Calculated properties

| Compound | Space group | Case | Functional | Remark | Result |
|---|---|---|---|---|---|
| Sr3CaF8 | I4/mmm | conduction electrons | r2SCAN + SOC | - | Seebeck coefficient at 300 K (doping 1e+18 per cm³) -416 μV/K; Seebeck coefficient at 300 K (doping 1e+19 per cm³) -224 μV/K; Seebeck coefficient at 300 K (doping 1e+20 per cm³) -74 μV/K |
| melt-quenched amorphous Ga17Ge33Se50 | - | - | r²SCAN | a learned potential made the glass | static dielectric constant 18.537 |
| KNaSmTaO5 | P4/nmm | Ba on K's site | r2SCAN with HSE06 band edges | further charges may be stable | unpaired electrons (charge +1) 0.00; unpaired electrons (charge 0) 1 |
| MgIn2O4 | Pnma | - | r²SCAN | - | computed band gap 2.12 eV |
| CoTeS | - | B substituting for S in a sheet, 1 in 12 | GGA-PBEsol | - | computed gap between filled and empty levels 0.000 eV |
| Ti2VIr | Ama2 | - | r²SCAN | - | log moment slope with log volume 6.02; hydrostatic bulk modulus 188 GPa |
| CaSnSe2 | P4/nmm | - | r2SCAN+rVV10 | - | electron effective mass 0.14 m_e |
| Ca3GeO | Pnma | at 600 K | r²SCAN | - | cubic forces at classical thermal displacements percent of harmonic 21; four phonon percent of heat carrying phonons scattering 23; tunnelling percent of conductivity 31 |
| FeAl(BO3)2 | R-3 | at T = 600 K | r2SCAN+U | - | lattice thermal conductivity 9.6 W/(m K); isotopically pure lattice thermal conductivity 9.9 W/(m K); lattice thermal conductivity in 100 nm grains 7.6 W/(m K); lattice thermal diffusivity 2.4 mm²/s; isochoric heat capacity 4.08 MJ/(m³ K); heat capacity weighted anharmonic linewidth percent of frequency 1.9 |
| NaZnP | P4/nmm | substitutional C impurity at the P site | r2SCAN with HSE06 band edges | - | transition level above valence band (0/-1) 0.41 eV; transition level below conduction band (0/-1) 1.36 eV |
| LiMnPO4 | Cmcm | - | r2SCAN+U | - | electron mass (along a) 0.45 m_e; electron mass (along b) 0.56 m_e; electron mass (along c) 0.61 m_e |
| Sr2Pt6BSb | R-3m | - | r²SCAN | - | volume 19.4 Å³/atom |